{"formula": "Cr2OSe", "sg": "P21/m", "xc": "r2SCAN", "minimum Cr–O interatomic distance [angstrom]": 1.98, "minimum Cr–Se interatomic distance [angstrom]": 2.56}
{"formula": "La4PtN2", "sg": "Cmcm", "xc": "r2SCAN", "minimum La–N interatomic distance [angstrom]": 2.48, "minimum La–Pt interatomic distance [angstrom]": 2.91}
{"formula": "NbPt9Cu2", "sg": "No. 123", "xc": "r2SCAN", "minimum Pt–Cu interatomic distance [angstrom]": 2.70, "nearest-neighbour spacing d(Pt–Pt) [angstrom]": 2.74, "minimum Nb–Pt interatomic distance [angstrom]": 2.77}
{"formula": "La2Ga", "sg": "No. 62", "xc": "r2SCAN", "minimum La–Ga interatomic distance [angstrom]": 3.14}
{"formula": "La2Al2Ge3", "sg": "No. 12", "xc": "r2SCAN", "minimum Al–Ge interatomic distance [angstrom]": 2.54, "nearest-neighbour spacing d(Ge–Ge) [angstrom]": 2.55, "minimum La–Ge interatomic distance [angstrom]": 3.07}
{"formula": "KSrPuBr6", "sg": "No. 163", "xc": "r2SCAN+U", "minimum Pu–Br interatomic distance [angstrom]": 2.89, "minimum Sr–Br interatomic distance [angstrom]": 3.05, "minimum K–Br interatomic distance [angstrom]": 3.32}
{"formula": "V5WMn4", "sg": "No. 123", "xc": "r2SCAN", "minimum V–Mn interatomic distance [angstrom]": 2.57, "minimum V–W interatomic distance [angstrom]": 2.63}
{"formula": "Fr2TaOCl5", "sg": "No. 107", "xc": "r2SCAN+rVV10", "minimum Ta–O interatomic distance [angstrom]": 1.74, "minimum Ta–Cl interatomic distance [angstrom]": 2.41, "minimum Fr–Cl interatomic distance [angstrom]": 3.54}